Within r2SCAN+rVV10, IrSe2F [R3m] (at 300 K) is found to have a median vg of heat-carrying phonons along the direction of lowest κ of 0.88 km s⁻¹ and a median heat-carrier lifetime in the least thermally conductive direction of 31 ps.